Calculated properties

Ba2AuIn2 (space group Amm2) / DFT-r2SCAN / states at the Fermi level per eV per atom of its element (Ba 5d): 0.52 / states at the Fermi level per eV per atom of its element (Au 5d): 0.065 / states at the Fermi level per eV per atom of its element (In 5s): 0.027 / states at the Fermi level per eV per atom of its element (In 5p): 0.78
MnFe2Ge3 (space group Cmmm) / DFT-r2SCAN / shear modulus: 73 GPa / Young's modulus: 178 GPa
Mo3Be2B2 (space group Immm), (112) surface plane / DFT-r2SCAN / work function: 4.85 eV
NpCl6 (space group R-3) / r2SCAN+rVV10 shifted to the HSE06 gap / refractive index at 589 nm (across c): 2.38 / refractive index at 589 nm (along c): 2.39
C11H16Cl3N5Pd (space group P-1), self-trapped electron polaron / r2SCAN+rVV10 / trapping energy: 0.56 eV / level below conduction band: 1.28 eV / distortion energy: 0.72 eV / hopping barrier: 0.31 eV
LiAcVN3 (space group Cmcm) / DFT-r2SCAN / mean Bader charge (Li): 0.87 e / mean Bader charge (Ac): 2.05 e / mean Bader charge (V): 1.93 e / mean Bader charge (N): -1.61 e
CaIn2F8 (space group C2/m), absolute temperature 300 K / DFT-r2SCAN / cubic forces at classical thermal displacements percent of harmonic: 20 / four phonon percent of heat carrying phonons scattering: 24 / tunnelling percent of conductivity: 20
Y4Cu2Ga5 (space group P2/m) / DFT-r2SCAN / field gradient Vzz (Cu): 5.14 ×10²¹ V/m² / field gradient's asymmetry (Cu): 0.54 / quadrupole coupling size (Cu): 27.4 MHz / highest NQR line (Cu): 14.3 MHz